| compound | symmetry | functional | result |
|---|---|---|---|
| KNa2AlH6 | R3 | r²SCAN shifted to the HSE06 gap | refractive index extrapolated to infinite wavelength 1.68; electronic dielectric constant 2.83; real part of the complex refractive index at 589 nm 1.72; long-wavelength refractive-index anisotropy 0.010; optical anisotropy Δn (589 nm) 0.011; Abbe's number 23 |
| orthorhombic KHoMo2O8 | Pbcn, orthorhombic | r²SCAN shifted to the HSE06 gap | refractive index extrapolated to infinite wavelength 1.95; electronic dielectric constant 3.79; real part of the complex refractive index at 589 nm 1.99; long-wavelength refractive-index anisotropy 0.017; optical anisotropy Δn (589 nm) 0.015; Abbe's number 29 |
| TiVCoAl | F-43m | r²SCAN shifted to the HSE06 gap | refractive index extrapolated to infinite wavelength 4.91; electronic dielectric constant 24.1; real part of the complex refractive index at 589 nm 6.81; photon energy at which the direct absorption coefficient reaches 1 μm⁻¹ 1.09 eV; calculated absorption onset relative to the band gap 0.41 eV; photon energy at which the direct absorption coefficient reaches 10 μm⁻¹ 1.56 eV |
| monoclinic Cs2Tl2IrO4 | C2/m, monoclinic | r²SCAN+rVV10 shifted to the HSE06 gap | refractive index extrapolated to infinite wavelength 2.35; electronic dielectric constant 5.50; real part of the complex refractive index at 589 nm 2.81; long-wavelength refractive-index anisotropy 0.483; optical anisotropy Δn (589 nm) 0.947; photon energy at which the direct absorption coefficient reaches 1 μm⁻¹ 1.93 eV |